Calculated properties

compound  symmetry  theory  remark  result
OsO2  Pnma  DFT (r2SCAN)  -  conventional cell volume (Z = 4) 124.7 Å³
GeSe2  P41212  MACE-MPA-0 (machine-learned potential)  -  unit cell volume (Z = 4) 341.4 Å³; volume per atom 28.45 Å³
Co4Ge  C2/c  DFT (r2SCAN)  doubtful  cell volume (Z = 4) 227.2 Å³
orthorhombic GeS  Pnma  BLYP  it relaxed far from the starting structure  unit cell volume 408.0 Å³; number of atoms in the cell 8
rock-salt BaS  Fm-3m  DFT-LDA  -  volume of the conventional unit cell 248.1 Å³; number of formula units Z 4; volume per atom 31.01 Å³
CaS2  C2/c  DFT (PBEsol)  -  volume of the conventional unit cell 256.4 Å³; number of formula units Z 4
Bi4SrBaO12  P2/m  MACE-MPA-0 (machine-learned potential)  -  unit cell volume 318.8 Å³; number of formula units Z 1; volume per atom 17.71 Å³
SbSe  P-3m1  optB88-vdW  -  unit cell volume (12 atoms) 352.1 Å³
Sr2Ca2SbBiO  I4mm  hybrid DFT (HSE06)  -  volume of the unit cell 396.5 Å³; number of atoms in the cell 14; volume per atom 28.32 Å³
HgMg3Te4  P-43m  PET-OMat-S+D3(BJ) (machine-learned potential)  -  cell volume V 268.0 Å³; number of formula units Z 1
TlHg2CsAs2  P-3m1  r2SCAN+rVV10  -  unit-cell volume (Z = 1) 184.5 Å³
quadruple perovskite Mn4Cu3TmO12  -  r2SCAN+U  -  unit cell volume 379.2 Å³; number of atoms in the cell 40
Zn2Cd3S3Se2  R3m  SevenNet-l3i5 (machine-learned potential)  -  volume of the conventional unit cell (hexagonal axes) 755.2 Å³; number of formula units Z 3
Ba3P  P63/mcm  DFT-LDA  -  unit-cell volume (8 atoms) 406.5 Å³
ScPdGe  P-62m  DFT (r2SCAN)  -  volume of the conventional unit cell (Z = 3) 153.8 Å³; volume per atom 17.09 Å³
ordered ZnTe0.75Se0.25  P-43m  MACE-MPA-0 (machine-learned potential)  -  unit cell volume (8 atoms) 226.0 Å³; volume per atom 28.25 Å³
CrNaP2O7  C2  r2SCAN+U  -  cell volume V 237.4 Å³; number of formula units Z 2
HfFe  P-6m2  DFT (PBE)  -  volume of the conventional unit cell (Z = 1) 33.50 Å³
Mg4SSe3  R3m  PET-MAD-S 1.6 (machine-learned potential)  -  unit-cell volume (hexagonal axes, 24 atoms) 610.2 Å³
ordered Cu2ZnSi0.5Ge0.5S2Te2  Amm2  MACE-MPA-0 (machine-learned potential)  -  unit cell volume 740.2 Å³; number of atoms in the cell 32; volume per atom 23.13 Å³
magnesite (MgCO3)  R-3c  DFT (PBE)  -  unit-cell volume (hexagonal axes) 288.5 Å³; number of atoms in the cell 30
CuInO  Cmme  optB88-vdW  -  cell volume (Z = 4) 217.7 Å³
NaLiSe2  P-6m2  hybrid DFT (HSE06)  -  unit cell volume 93.04 Å³; number of formula units Z 1
Hf2Si  I4/mcm  DFT (PBEsol)  -  volume of the unit cell (Z = 4) 219.2 Å³; volume per atom 18.27 Å³